We ran DFT (r2SCAN) on chalcopyrite BeSiAs2 [I-42d] and found that its magnetic moment per formula unit is 0.00 μB.
When CuAlSi2P4 [I-4] is calculated with hybrid DFT (HSE06), the net moment is 0.00 μB/formula unit.
When Ti3V3C4 [P3m1] is calculated with optPBE-vdW (remark: another spin order may be lower), the total spin moment per formula unit is 0.84 μB.
When GaHf2O4 [R-3m] is calculated with DFT (r2SCAN), the magnetic moment per formula unit is 0.00 μB.
When KOsCl6 [I-4] is calculated with DFT (r2SCAN), the total spin moment per formula unit is 0.00 μB.
When Pa3Ir [Pnma] is calculated with DFT (r2SCAN), the net magnetic moment is 0.00 μB/formula unit.
When N3I [P21/m] is calculated with DFT (r2SCAN), the magnetic moment is 0.00 μB per formula unit.
We ran DFT (r2SCAN) on Ni7PbO12 [R-3] (remark: another spin order may be lower) and found that its magnetic moment per formula unit is 8.0 μB.
When Mn4RuB2P [I4/mcm] is calculated with DFT (r2SCAN), the total magnetic moment is 11.42 μB/formula unit.
When L12 CrPt3 [Pm-3m] is calculated with hybrid DFT (HSE06), the total spin moment is 3.11 μB/formula unit.
When TlInBi [Imm2] is calculated with DFT (r2SCAN), the magnetic moment is 0.00 μB per formula unit.
We ran DFT (PBE) on ZrBe [Cmcm] and found that its net magnetic moment per formula unit is 0.00 μB.
We ran r²SCAN+rVV10 on Cu2FeCl4 [I-42m] and found that its net moment is 0.00 μB per formula unit.
We ran DFT (PBE) on Al6C3N2 [R-3m] and found that its total magnetic moment per formula unit is 0.00 μB.
When Cu2InAlSe4 [I-4] is calculated with DFT (r2SCAN), the total spin moment per formula unit is 0.00 μB.
We ran SOGGA on MnRuNiAl [F-43m] and found that its magnetic moment is 3.97 μB per formula unit.
When HfCoP [Pnma] is calculated with DFT (PBEsol), the magnetic moment is 0.00 μB/formula unit.
We ran DFT (r2SCAN) on Sr2Th3Sn3C [P6_3/mcm] and found that its total magnetic moment is 0.00 μB per formula unit.
We ran DFT (r2SCAN) on niobium monofluoride (NbF) [Pmmn] (remark: the magnetic order is undecided) and found that its net magnetic moment per formula unit is 0.15 μB.
We ran r²SCANh on HgCdO2 [C2/m] and found that its magnetic moment per formula unit is 0.00 μB.
We ran r²SCAN+U on CoIn2SnO6 [R3] and found that its magnetic moment is 0.00 μB per formula unit.
We ran DFT (PBEsol) on NbCoSi [Pnma] and found that its total spin moment per formula unit is 0.00 μB.
We ran DFT (r2SCAN) on Ta2ReSn [P4/nmm] and found that its net moment is 0.00 μB per formula unit.
We ran r²SCANh on nickel carbonate (NiCO3) [R-3c] (remark: in its own antiferromagnetic order) and found that its magnetic moment per formula unit is 0.00 μB.